DFT results

Calculations on Zn2MnI6 (P-31m, no. 162) with rVV10 yield a wavenumber of the lowest-lying optical phonon at the Brillouin zone centre (negative if imaginary) of 31.76 1/cm. Calculations on a neutral P vacancy in BaScP2O8 (P-3m1) (36-atom cell) with hybrid DFT (HSE06) yield a density of electronic states g(E) within roughly 0.4 eV on either side of the Fermi level of 0.281 states/eV per atom. Calculations on Nb3Ir4Ga (P4/mmm, no. 123) with DFT (r2SCAN) yield an ωp of 6.45 eV, an rms Fermi velocity ⟨v_F²⟩^(1/2) of 6.19 ×10⁵ m/s, a resistivity–mean free path product (ρλ) of 8.05 ×10⁻¹⁶ Ω m², a smallest intraband plasma frequency of 5.09 eV, a highest plasma frequency ωp in any direction of 7.03 eV and a resistivity × MFP along the best axis of 6.67 ×10⁻¹⁶ Ω m². With r2SCAN+U+rVV10, we obtain for CsCo2PuBr8 (R-3, no. 148) a nearest-neighbour bond length d(Co–Br) of 2.34 Å, a nearest-neighbour bond length d(Pu–Br) of 2.88 Å and a nearest-neighbour bond length d(Cs–Br) of 3.87 Å. With r2SCAN+rVV10, we obtain for CH5O3P (P2_1/c, no. 14) a mean Bader effective charge QB of C of -0.79 e, a mean Bader effective charge QB of H of 0.32 e, a mean Bader effective charge QB of P of 3.68 e and a mean Bader effective charge QB of O of -1.49 e. With r2SCAN+rVV10, we obtain for phosphorene monolayer supported on Ni(111) a rigid work of separation of 2.991 J m-2, an interface distance d of 1.811 Å, a work function Φ of the contact of 4.937 eV and a vacuum level shift on adding the 2D layer of -0.336 eV. With hybrid DFT (HSE06), we obtain for ordered Si0.125Ge0.875 (P-4m2, no. 115) a calculated band-gap energy of 0.8 eV. Calculations on YZrIn2 (P4/mmm) with DFT (r2SCAN) yield an ε″ (interband, 3 eV) of 15 and an ε″ (interband, 5 eV) of 10. Calculations on KBa2Al2F11 (I4/mmm) with DFT (r2SCAN) yield a calculated Eg^dir of 8.26 eV. With rev-vdW-DF2, we obtain for W8Ge2GaSi13 (Cm, no. 8) (middle pair) (remark: doubtful: it includes the strain energy of another functional's geometry) an energy of the pair relative to the two isolated defects of 0.232 eV. With G0W0 from PBE, we obtain for SbSBr (Pnma, no. 62) (r2SCAN+rVV10 optimized structure) a calculated band-gap energy of 2.5 eV. Measurements on SbSBr (Pnma) find an optical gap of 2.2 eV (approximate, light absorption). Calculations on NaCd4As3 (R-3m, no. 166) with DFT (r2SCAN) yield an ε1 at 633 nm of 10 and an Im(ε) at 633 nm of 12. Calculations on interstitial B in Li6Ho(BO3)3 (P21/c) with hybrid DFT (HSE06) (remark: further charges may be stable; 4f levels left out) yield a charge-state transition level (+1/+3) under the CBM of 3.37 eV, a charge-state transition level (-1/+1) under the CBM of 1.97 eV, a charge-state transition level (-2/-1) under the CBM of 0.90 eV and a charge-state transition level (-3/-2) under the CBM of 0.36 eV. With DFT (r2SCAN), we obtain for BaTi5GaN2 (P-1, no. 2) a ρ_calc of 4.82 g cm⁻³, an energy above the convex hull of competing phases of 127 meV atom⁻¹ and a crystal binding energy relative to isolated atoms of 5.22 eV atom⁻¹. Calculations on Hf4ZnGa10Al (P4mm, no. 99) with DFT (r2SCAN) yield a colour parameter L* of 82, a CIE a* of 0.00, a yellowness (b*) of -1 and a CIELAB chroma C* of 1. Calculations on Au4Al3 (I4/mmm, no. 139) with DFT (r2SCAN) yield a TCR at 300 K of 0.35 % per K, a ρ(77 K) of 3.9 μΩ-cm, a lowest 8 nm nanowire resistivity among the three axes at 300 K of 35 μΩ-cm, a current-weighted electron mean free path at 300 K of 14 nm, a Drude scattering time τ at 300 K of 12 fs and an electronic heat conductivity λe at 300 K by the Wiedemann–Franz–Lorenz law of 40 W/(m K). With r2SCAN+rVV10, we obtain for a film of rock-salt TbTe(100) on tetragonal AgGaSe2(101) (remark: this method failed a lab check: work of separation) a work of separation (WoS) of 1.02 J m-2. Calculations on MgZnYSi2 (Pmmm, no. 47) with SCAN yield a V/N of 18 Å³/atom. Calculations on HfTi2S6 (P-31m, no. 162) with r2SCAN+rVV10 shifted to the HSE06 gap yield a n(E ⊥ c) at 589 nm of 4.17 and a refractive index nc at 589 nm of 3.53. With r2SCAN+U+rVV10, we obtain for Tl5Mn3Cl12 (P-62m, no. 189) a nearest-neighbour bond length d(Mn–Cl) of 2.50 Å and a nearest-neighbour bond length d(Tl–Cl) of 3.07 Å. With DFT (r2SCAN), we obtain for Cu3VTe2S2 (Cmm2) an enthalpy of formation of -0.5 eV atom⁻¹. With DFT (r2SCAN), we obtain for the (120) surface of Rh4SnBi (Pmn21) (remark: on (120), next to Rh) a r2SCAN CO2(g) dissociative chemisorption barrier of 0.48 eV, a kinetic barrier to dissociation of surface-bound CO2 with the r2SCAN meta-GGA of 0.90 eV and a r2SCAN TS energy for CO2 dissociation relative to the gas-phase molecule and clean surface of 0.48 eV. Calculations on SmFe2Ga8 (Pbam, no. 55) with DFT (r2SCAN) yield an enthalpy of formation of -0.3 eV atom⁻¹. Calculations on LaPd4Sb2 (P42/mnm) with DFT (r2SCAN) (remark: metallic, and in good metals electrons carry most of the heat) yield a Pugh's ratio B/G of 3.16, a P-wave velocity VP of 4.21 km s⁻¹, a shear wave velocity of 1.99 km s⁻¹, a mean acoustic wave velocity of 2.24 km s⁻¹, a Debye temperature (ΘD) of 245 K and a κL,min of 0.62 W/(m K). With PBEsol+DMFT, we obtain for Rb2AgRuF6 (Fm-3m, no. 225) a highest long-lived on-site d-electron moment in the paramagnetic (PM) phase of 0.966 Bohr magnetons and a largest unscreened (instantaneous) d-shell local moment of 1.242 Bohr magnetons. With r2SCAN+rVV10, we obtain for CsBe2NpCl8 (R-3, no. 148) an abs(m_spin) on Np (SOC) of 3.57 Bohr magnetons and a total ms (with SOC) of 3.88 μB per formula unit. With DFT (r2SCAN), we obtain for Pb2STe (R3m) (-1% biaxial strain in the (0001) plane) a V/N of 30 Å³/atom. With DFT (r2SCAN), we obtain for AuBiOTe (P4/nmm, no. 129) a wavenumber of the lowest-lying optical phonon at the Brillouin zone centre (negative if imaginary) of -58.79 1/cm. Calculations on Ta3Co5B2 (P4/mbm, no. 127) with DFT (r2SCAN) yield a root-mean-square displacement of Ta along one axis at 298 K of 0.053 Å, a root-mean-square displacement of Co along one axis at 298 K of 0.063 Å and a root-mean-square displacement of B along one axis at 298 K of 0.073 Å. With DFT (r2SCAN), we obtain for a (001)-oriented surface of WMo2 (Fmmm, no. 69) (Mo-terminated, with W beneath) a mean tensile surface stress (τ11 + τ22)/2 of 2.9 N/m. Calculations on Ba2Cu2S3 (C2/m, no. 12) with r2SCAN+rVV10 yield a Pugh's ratio B/G of 2.78, a P-wave velocity VP of 3.99 km s⁻¹, a shear wave velocity of 1.97 km s⁻¹, a mean acoustic wave velocity of 2.21 km s⁻¹, a Debye temperature (ΘD) of 224 K and a κL,min of 0.51 W/(m K). With TM, we obtain for Ge_{P} in Y2VPO8 (I-4m2, no. 119) (1-in-4 replacement) (remark: doubtful: it includes the strain energy of another functional's geometry) a ΔE_sub of 5.0 eV.